Calculated properties

When CuNiS2 (space group P-6m2) is calculated with MACE-MPA-0 (machine-learned potential), the wavenumber of the lowest-lying optical phonon at the Brillouin zone centre (negative if imaginary) is -49.78 cm-1. When Al4PAs3 (space group I-42m, tetragonal) is calculated with DFT (PBE), the wavenumber of the lowest-lying optical phonon at the Brillouin zone centre (negative if imaginary) is 104.6 cm-1. We ran DFT (r2SCAN) on GaIn2N3 (space group P-3m1, trigonal) (+3% biaxial strain in the (0001) plane) and found that its wavenumber of the lowest-lying optical phonon at the Brillouin zone centre (negative if imaginary) is -73.44 cm-1. When MoTaN (space group P3m1, trigonal) is calculated with PET-OMat-S (machine-learned potential), the wavenumber of the lowest-lying optical phonon at the Brillouin zone centre (negative if imaginary) is 81.13 cm-1. We ran DFT (PBEsol) on LiAlO2 (space group R-3m) (on the lattice of LiRhO2) and found that its wavenumber of the lowest-lying optical phonon at the Brillouin zone centre (negative if imaginary) is 162.1 cm-1, its mean electronic dielectric constant ε_∞ is 3.339, its mean long-wavelength refractive index is 1.827 and its n_e − n_o is -0.120. As measured, unstrained LiAlO2 (orthorhombic, Pna21) has a refractive index of 1.604 (at 589 nm, least principal value). When Pd2Si (space group Fm-3m) is calculated with MACE-MPA-0 (machine-learned potential), the wavenumber of the lowest-lying optical phonon at the Brillouin zone centre (negative if imaginary) is 174.3 cm-1. When cesium fluorosilicate (Cs2SiF6) (space group Fm-3m, cubic) is calculated with DFT (PBEsol), the wavenumber of the lowest-lying optical phonon at the Brillouin zone centre (negative if imaginary) is 61.26 cm-1. We ran DFT (PBEsol) on 3C-silicon carbide (+2.4% uniaxial strain along [110]) and found that its wavenumber of the lowest-lying optical phonon at the Brillouin zone centre (negative if imaginary) is 760.0 cm-1. When Mo2NbTa (space group P4/mmm, tetragonal) is calculated with PET-OMAD-S (machine-learned potential), the wavenumber of the lowest-lying optical phonon at the Brillouin zone centre (negative if imaginary) is 110.6 cm-1. When stannite-type CZTSe is calculated with WC, the wavenumber of the lowest-lying optical phonon at the Brillouin zone centre (negative if imaginary) is 52.80 cm-1. When greenockite (cadmium sulphide) is calculated with DFT (PBEsol), the wavenumber of the lowest-lying optical phonon at the Brillouin zone centre (negative if imaginary) is 44.15 cm-1, the lattice thermal conductivity (κ_xx + κ_yy + κ_zz)/3 at 300 K is 13.75 W/(m K), the in-plane (⊥ c) lattice thermal conductivity at 300 K is 13.39 W/(m K), the lattice thermal conductivity in the c direction at 300 K is 14.47 W/(m K) and the direction-averaged lattice contribution to the thermal conductivity at 300 K with every element isotopically pure is 14.48 W/(m K). In experiments on it, the thermal conductivity is 20 W/(m K) (300 K, approximate), the thermal conductivity is 14 W/(m K) (greenockite, in the basal plane) and the thermal conductivity is 0.2 W/(cm K) (wurtzite, along c). When SnCu2Ag (space group P-6m2, hexagonal) is calculated with DFT (PBEsol), the wavenumber of the lowest-lying optical phonon at the Brillouin zone centre (negative if imaginary) is 85.63 cm-1. We ran SevenNet-0 (machine-learned potential) on Ba2GeTe3 (space group P-3m1, trigonal) and found that its wavenumber of the lowest-lying optical phonon at the Brillouin zone centre (negative if imaginary) is -93.19 cm-1. We ran PET-OMAD-S (machine-learned potential) on CrB-type calcium monosilicide (-0.8% biaxial strain in the (001) plane) and found that its wavenumber of the lowest-lying optical phonon at the Brillouin zone centre (negative if imaginary) is 164.1 cm-1. We ran DFT (PBEsol) on GaInP2 (space group R3m, rhombohedral) (on the lattice of InGaAs2) and found that its wavenumber of the lowest-lying optical phonon at the Brillouin zone centre (negative if imaginary) is 68.76 cm-1. When GaAl3N4 (space group P-4m2) (+1% uniaxial strain along [001]) is calculated with PET-OMAD-S (machine-learned potential), the wavenumber of the lowest-lying optical phonon at the Brillouin zone centre (negative if imaginary) is 174.8 cm-1.